DFT results

## Er2Ni2Pb (space group Cmmm)
r2SCAN results
elastic constant (C11): 105 GPa
elastic constant (C12): 71.2 GPa
elastic constant (C13): 83.4 GPa
elastic constant (C22): 143 GPa
elastic constant (C23): 51.4 GPa
elastic constant (C33): 112 GPa

## hexagonal Hf6FeTe2 (space group P-62m)
r2SCAN results
remark: metallic, and in good metals electrons carry most of the heat
bulk over shear modulus: 1.84
longitudinal sound speed: 4.20 km/s
transverse sound speed: 2.35 km/s
mean sound speed: 2.62 km/s
Debye temperature: 286 K
minimum lattice thermal conductivity: 0.66 W/(m K)

## tetragonal PdNiCu4 (space group P4/mmm)
LDA results
formation energy: -0.02 eV per atom

## tetragonal YGa2Sb (space group P4/mmm)
r2SCAN results
mean Bader charge (Y): 1.58 e
mean Bader charge (Ga): -0.37 e
mean Bader charge (Sb): -0.84 e

## tetragonal TlNi2S2 (space group I4/mmm)
r2SCAN results
field gradient Vzz (S): -2.34 ×10²¹ V/m²
field gradient's asymmetry (S): 0.00
quadrupole coupling size (S): 3.93 MHz
highest NQR line (S): 1.96 MHz

## monoclinic Pa3Ru7P4 (space group C2/m)
r2SCAN results
shear modulus: 91 GPa
Young's modulus: 241 GPa

## tetragonal KAcTiO4 (space group P4/nmm)
r2SCAN shifted to the HSE06 gap results
onset of direct absorption at 1 per μm: 4.25 eV
computed onset above band gap: 0.15 eV
onset of direct absorption at 10 per μm: 5.25 eV
direct absorption at 589 nm: 0.00 per μm
efficiency of an ideal solar cell 0.5 μm thick by direct absorption: 0.0 %

## Zr10Al3Sb3 (space group Fmm2)
r2SCAN results
density: 6.59 g/cm³
energy above competing phases: 4 meV/atom
cohesive energy: 5.38 eV/atom
states at Fermi level: 0.58 per eV per atom

## trigonal RbScCr2O8(10-10) surface (space group P-3m1), O (out of CrO2) termination above CrO (out of CrO2) and 2 O, from the bulk band edges
HSE06 results
surface electron affinity: 6.06 eV

## monoclinic Pt2AgAu (space group P2/m), +1% biaxial strain parallel to (001)
PET-MAD-S 1.6 (machine-learned potential) results
volume: 16.3 Å³ per atom

## K3Sr2OsO6 (space group C2/m)
r2SCAN results
formation energy: -2.01 eV per atom

## cubic AlP, Al on the P site
r2SCAN with HSE06 band edges results
remark: further charges may be stable
unpaired electrons (charge +4): 0.00
unpaired electrons (charge +1): 1
unpaired electrons (charge -1): 1